Computed values

1. NaSrAlH6 in #216: DFT-r2SCAN formation energy relative to the convex hull 10 meV atom⁻¹, cohesive energy Ec 2.66 eV per atom, crystallographic density Dx 2.36 g cm⁻³